Bi2AcO4At (P4/mmm) by r²SCAN => unit cell volume (8 atoms) 166.6 Å³, volume per atom 20.82 Å³
bcc Fe (Im-3m) by BEEF-vdW => unit cell volume (2 atoms) 23.34 Å³, volume per atom 11.67 Å³
CrPdO2 (C2/m) by GGA-PBE => unit cell volume 90.97 Å³, number of formula units Z 2, volume per atom 11.37 Å³
KSi2P3 (C2/c) by HSEsol => unit cell volume (Z = 16) 2126 Å³
CsXe34I (P-6m2) by rev-vdW-DF2 => unit cell volume 2079 Å³, number of atoms in the cell 36, volume per atom 57.74 Å³
CuPdHf4 (Cmmm) by r²SCAN => unit cell volume 227.6 Å³, number of atoms in the cell 12
Heusler GaNbNi2 (Fm-3m) by r²SCAN => unit cell volume (Z = 4) 209.0 Å³
GaPb2NaO4 (I-42m) by optB88-vdW => unit cell volume (16 atoms) 284.3 Å³, volume per atom 17.77 Å³
CoAu2GeS4 (Pmn21) by r²SCAN (remark: not the ground state) => unit cell volume (Z = 2) 339.3 Å³
AlV6SiC4 (P-6m2) by PET-OMat-S (machine-learned potential) => unit cell volume (Z = 1) 130.0 Å³, volume per atom 10.83 Å³
NbTiSi4 (Amm2) by GGA-PBEsol => unit cell volume 171.2 Å³, number of atoms in the cell 12
ScZrMnCo3 (R3m) by r²SCAN => unit cell volume (hexagonal axes, Z = 3) 256.5 Å³
Al2Ir2FeTa (P-3m1) by r²SCAN => unit cell volume 84.78 Å³, number of atoms in the cell 6
Pb4SnSe3Te2 (R3m) by PET-OMat-S (machine-learned potential) => unit cell volume (hexagonal axes, Z = 3) 949.6 Å³
Hg2GeSe4 (C2) by LDA => unit cell volume 352.6 Å³, number of formula units Z 2
cubic NaClO3 by r²SCAN => unit cell volume (Z = 4) 279.6 Å³, volume per atom 13.98 Å³